crystal; space group; theory; result
NbCoPt6; C2/m; r²SCAN; "Nb-4d N(EF) per eV per Nb atom 0.36; Co-3d N(EF) per eV per Co atom 0.37; Pt-5d N(EF) per eV per Pt atom 0.61"
Y3Te4; C2/m; r²SCAN+rVV10; "Y-4d N(EF) per eV per Y atom 0.60; Te-5s N(EF) per eV per Te atom 0.002; Te-5p N(EF) per eV per Te atom 0.059"
Mg2PtGe; P21/m; r²SCAN; "Pt-5d N(EF) per eV per Pt atom 0.24; Ge-4s N(EF) per eV per Ge atom 0.045; Ge-4p N(EF) per eV per Ge atom 0.66"
cubic perovskite BaNbO3; Pm-3m; r²SCAN; "Ba-5d N(EF) per eV per Ba atom 0.049; Nb-4d N(EF) per eV per Nb atom 1.01; O-2p N(EF) per eV per O atom 0.056"
TiV4Cr; P21/m; r²SCAN; "Ti-3d N(EF) per eV per Ti atom 0.61; V-3d N(EF) per eV per V atom 0.67; Cr-3d N(EF) per eV per Cr atom 0.52"
Cs5As2Br12; R-3m; r²SCAN+rVV10; "As-4s N(EF) per eV per As atom 0.81; As-4p N(EF) per eV per As atom 0.019; Br-4p N(EF) per eV per Br atom 0.63"
Mg6GaGe2; Immm; r²SCAN; "Ga-4s N(EF) per eV per Ga atom 0.015; Ga-4p N(EF) per eV per Ga atom 1.01; Ge-4s N(EF) per eV per Ge atom 0.008; Ge-4p N(EF) per eV per Ge atom 0.51"
carbon; R-3m; r²SCAN+rVV10; C-2p N(EF) per eV per C atom 0.011